Calculated properties

Formula	Symmetry	Method	Result
NbZr2Zn3	P4/mmm	r2SCAN+rVV10	cell volume V (6 atoms) 104.2 Å³
Mg2Y3Al	P-3m1	optB86b-vdW	cell volume V 151.8 Å³; number of atoms in the cell 6; volume per atom 25.29 Å³
Ca2AuB	R3m	SevenNet-l3i5 (machine-learned potential)	cell volume V (hexagonal axes) 314.6 Å³; number of formula units Z 3
CaY2Ni3Sb3	P3m1	GGA-PBE	cell volume V (9 atoms) 196.1 Å³
KNa2PuI6	R3	r2SCAN+U	cell volume V (hexagonal axes) 1285 Å³; number of formula units Z 3
BeHgGeSe4	I-4	SevenNet-0 (machine-learned potential)	cell volume V (Z = 2) 352.4 Å³
Ba2MnO4	I4/mmm	r2SCAN+U	cell volume V 204.7 Å³; number of atoms in the cell 14
ZrTiNbN3	P3m1	r²SCAN	cell volume V 64.51 Å³; number of formula units Z 1; volume per atom 10.75 Å³
CaB2C6	P6/mmm	r2SCAN+rVV10	cell volume V (Z = 1) 102.5 Å³
HfVB2	Pmn21	r²SCAN	cell volume V (8 atoms) 87.60 Å³
V4SnGeN2	P-6m2	r²SCAN	cell volume V (8 atoms) 102.5 Å³
Cs2KIrO6	Fm-3m	r²SCAN	cell volume V 726.0 Å³; number of atoms in the cell 40; volume per atom 18.15 Å³